Computed values

Within MACE-MPA-0 (machine-learned potential), In3Ga2P2As3 (Cm) is found to have a unit cell volume (20 atoms) of 524.1 Å³. Within GGA-PBEsol, InGaAl2O6 (indium gallium aluminum oxide) (Cm, No. 8) is found to have a unit cell volume (20 atoms) of 216.6 Å³. Within r²SCAN, MnHfSb2 (manganese hafnium antimonide) (P-3m1, No. 164) is found to have a unit cell volume of 93.68 Å³ and a number of atoms in the cell of 4. rocksalt GaN was studied in GGA-PBEsol, where its unit cell volume (Z = 4) equals 75.23 Å³.